Simulation summary

Formula, Symmetry, Theory, Result
ZnAlMoO4, Cmcm, r²SCAN+U, elastic stiffness C44 62.2 GPa; elastic stiffness C55 39.5 GPa; elastic stiffness C66 49.7 GPa
C10H14O3S2, P21, r²SCAN+rVV10, elastic stiffness C11 16.1 GPa; elastic stiffness C12 10.0 GPa; elastic stiffness C13 9.5 GPa; elastic stiffness C22 23.1 GPa; elastic stiffness C23 9.3 GPa; elastic stiffness C33 23.1 GPa
AuPd3La2P4, P-4m2, r2SCAN meta-GGA, elastic stiffness C11 178 GPa; elastic stiffness C12 94.7 GPa; elastic stiffness C13 96.7 GPa; elastic stiffness C33 194 GPa; elastic stiffness C44 54.9 GPa; elastic stiffness C66 31.0 GPa
La4YN4, C2/m, r2SCAN meta-GGA, elastic stiffness C44 53.3 GPa; elastic stiffness C55 55.0 GPa; elastic stiffness C66 53.4 GPa; elastic stiffness C15 2.8 GPa; elastic stiffness C25 -0.3 GPa; elastic stiffness C35 2.9 GPa
Sr(VO)2(PO4)2·4H2O, Cc, r²SCAN+U, elastic stiffness C11 158 GPa; elastic stiffness C12 76.8 GPa; elastic stiffness C13 41.2 GPa; elastic stiffness C22 157 GPa; elastic stiffness C23 42.1 GPa; elastic stiffness C33 109 GPa
ZnP2N4, R-3, r2SCAN meta-GGA, elastic stiffness C11 372 GPa; elastic stiffness C12 177 GPa; elastic stiffness C13 113 GPa; elastic stiffness C33 487 GPa; elastic stiffness C44 92.7 GPa; elastic stiffness C14 3.2 GPa
Ga2PdMgCa, Imm2, r2SCAN meta-GGA, elastic stiffness C44 29.3 GPa; elastic stiffness C55 24.7 GPa; elastic stiffness C66 28.1 GPa
clinopyroxene ScNaGe2O6, -, r2SCAN meta-GGA, elastic stiffness C11 152 GPa; elastic stiffness C12 60.4 GPa; elastic stiffness C13 41.9 GPa; elastic stiffness C22 133 GPa; elastic stiffness C23 47.8 GPa; elastic stiffness C33 201 GPa